We ran r2SCAN on NaBaSF [P4/nmm] (+1.2% uniaxial strain along [001]) and found that its average volume per atom is 22.7 Å³/atom.
We ran r2SCAN on SrZn2SnGe [I4mm] and found that its DOS at E$_{F}$ is 0.21 per eV per atom.